Crystal & Space group & Functional & Result \\
\hline
InNbCu4 & F-43m & HSE & cell volume 346.3 Å³; number of atoms in the cell 24 \\
HfZnP2 & P3m1 & HSE & cell volume (4 atoms) 78.80 Å³ \\
Zn$_{5}$Se$_{3}$Te$_{2}$ & Imm2, no. 44 & GGA-PBEsol & cell volume 490.3 Å³; number of formula units Z 2; volume per atom 24.51 Å³ \\
LaMgMnH$_{6}$ & F-43m, no. 216 & HSE & cell volume 333.0 Å³; number of formula units Z 4 \\
Cd4MgS3Te2 & R3m & HISS+SOC & cell volume (hexagonal axes) 844.7 Å³; number of formula units Z 3 \\
PbCdSe$_{2}$ & P-4m2, no. 115 & r²SCAN & cell volume (8 atoms) 271.2 Å³ \\
Ni$_{2}$AlO$_{4}$ & Cmmm, no. 65 & r²SCAN & cell volume 131.2 Å³; number of atoms in the cell 14 \\
Al$_{2}$SbBi & P-4m2, no. 115 & GGA-PBEsol & cell volume 122.1 Å³; number of atoms in the cell 4 \\